Computed values

ScZr2Fe [Immm] was studied in r2SCAN, where its shear modulus equals 50.3 GPa, its Young's modulus equals 127 GPa, its Poisson ratio equals 0.26, its density equals 5.91 g/cm³, its hydrostatic bulk modulus equals 89.7 GPa and its universal anisotropy index equals 0.11. Fe2(TeO3)3 [Pnma] was studied in r²SCAN+U, where its shear modulus equals 34.7 GPa, its Young's modulus equals 83.0 GPa, its Poisson ratio equals 0.20, its density equals 5.27 g/cm³, its hydrostatic bulk modulus equals 44.8 GPa and its universal anisotropy index equals 0.77.